| compound | functional | remark | vibrational entropy at 300 K [k_B per atom] | zero-point energy [meV/atom] |
|---|---|---|---|---|
| Al0.65Hf0.35O1.675 glass | r2SCAN+rVV10 | a learned potential made the glass | 1.91 | 81.8 |
| amorphous Si21Ag15Te56Se8 | r2SCAN+rVV10 | a learned potential made the glass | 5.29 | 25.9 |
| Al0.61Mg0.17Ge0.14Si0.08O1.525 glass | r2SCAN+rVV10 | a learned potential made the glass | 1.73 | 88.1 |
| amorphous Hf42Al25La21Zr12 oxide | r2SCAN+rVV10 | a learned potential made the glass | 2.38 | 69.1 |
| amorphous Al69La31 oxide | r2SCAN+rVV10 | a learned potential made the glass | 2.12 | 78.4 |
| amorphous Si52C23H18B7 at 1.902 g/cm³ | r2SCAN+rVV10 | a learned potential made the glass | 1.66 | 111 |
| Si0.7Y0.3O1.85 glass | r2SCAN+rVV10 | a learned potential made the glass | 1.94 | 92.5 |
| Si0.66Zr0.19La0.15OxNy glass (N/(N+O) = 0.59) | r2SCAN+rVV10 | a learned potential made the glass | 1.80 | 93.2 |
| Zr0.54Hf0.27Al0.19O1.905 glass | r2SCAN+rVV10 | a learned potential made the glass | 2.20 | 71.6 |
| amorphous Co70B25W5 | r2SCAN | a learned potential made the glass | 2.95 | 51.4 |
| Si0.6Al0.27B0.13O1.8 glass | r2SCAN+rVV10 | a learned potential made the glass | 1.70 | 104 |
| Sn0.51Zn0.49O1.51 glass | r2SCAN+rVV10 | a learned potential made the glass | 2.55 | 64.2 |
| Ge35Sb14Se51 glass | r2SCAN+rVV10 | a learned potential made the glass | 4.98 | 25.3 |
| amorphous Si69B31 oxide | r2SCAN+rVV10 | a learned potential made the glass | 1.65 | 112 |
| Ge13Si11Sn13Te63 glass | r2SCAN+rVV10 | a learned potential made the glass | 5.57 | 22.5 |
| Si0.37B0.35H0.28 glass (2.081 g/cc) | r2SCAN+rVV10 | a learned potential made the glass | 1.37 | 135 |
| Al0.67B0.33OxNy glass (N/(N+O) = 0.24) | r2SCAN+rVV10 | a learned potential made the glass | 1.47 | 106 |
| Ga0.36In0.32Zn0.32O1.34 glass | r2SCAN+rVV10 | a learned potential made the glass | 2.62 | 63.2 |
| amorphous Si58Al33B9 oxide | r2SCAN+rVV10 | a learned potential made the glass | 1.66 | 103 |
| Si0.54Li0.3Al0.16O1.47 glass | r2SCAN+rVV10 | a learned potential made the glass | 1.76 | 96.1 |
| Al0.54Na0.25P0.11Si0.1O1.41 glass | r2SCAN+rVV10 | a learned potential made the glass | 1.95 | 88.7 |
| Hf0.58Si0.27Al0.15O1.925 glass | r2SCAN+rVV10 | a learned potential made the glass | 2.14 | 80.8 |
| glassy Si–Mg–Y–O (26.2 at.% Si, 5.4 at.% Mg, 4.3 at.% Y and 64.2 at.% O) | r2SCAN+rVV10 | a learned potential made the glass | 1.82 | 96.1 |
| Ge20Se22Te58 glass | r2SCAN+rVV10 | a learned potential made the glass | 5.60 | 21.5 |